DFT results

r²SCAN+rVV10 gives C2H12FeN10O6 [P-1] a mean on site force constant (Fe) of 217 N/m, a mean on site force constant (C) of 804 N/m, a mean on site force constant (O) of 534 N/m, a mean on site force constant (N) of 587 N/m and a mean on site force constant (H) of 236 N/m.